DFT results

NiRuCl6 (space group P-31c)
functional: r2SCAN+U+rVV10
unit cell volume (16 atoms): 354.9 Å³
volume per atom: 22.18 Å³

Mg3ZnO4 (space group P-6m2)
functional: DFT-LDA
unit cell volume (8 atoms): 87.04 Å³

GaAlCO (space group P3m1)
functional: GGA-PBEsol
unit cell volume: 46.83 Å³
number of formula units Z: 1
volume per atom: 11.71 Å³

hexagonal germanium dioxide (space group #194)
functional: GGA-PBE
unit cell volume: 264.1 Å³
number of atoms in the cell: 12
volume per atom: 22.01 Å³

tetragonal SrY₂F₈ (space group #123)
functional: mBEEF
unit cell volume: 172.7 Å³
number of atoms in the cell: 11

monoclinic C₈H₇SbSe₂ (space group #4)
functional: HSE06+D3
unit cell volume (Z = 2): 527.1 Å³

hexagonal SrZn₁₂ (space group #191)
functional: r2SCAN meta-GGA
unit cell volume (39 atoms): 618.1 Å³

Cu2InBSe4 (space group I-4)
functional: r2SCAN+SOC
unit cell volume (Z = 2): 329.3 Å³

monoclinic CdSnSTe (space group #8)
functional: PET-OMat-S (machine-learned potential)
unit cell volume: 892.8 Å³
number of atoms in the cell: 32

SrAu2Ge2 (space group I4/mmm)
functional: r2SCAN meta-GGA
unit cell volume: 214.5 Å³
number of formula units Z: 2

ZrO2 (space group P42/nmc)
functional: DFT-LDA
unit cell volume: 65.09 Å³
number of atoms in the cell: 6
volume per atom: 10.85 Å³

orthorhombic ordered Sn₀.₂₅Ge₀.₇₅O₂ (space group #47)
functional: GGA-PBEsol
unit cell volume (12 atoms): 121.8 Å³